Calculated properties

We ran r2SCAN meta-GGA on Sr7Ru3O13 (P4/mmm) and found that its unit-cell volume (Z = 1) is 324.8 Å³.
When rocksalt ZrN (Fm-3m) is calculated with r2SCAN meta-GGA, the volume of the conventional unit cell (Z = 4) is 96.56 Å³ and the volume per atom is 12.07 Å³.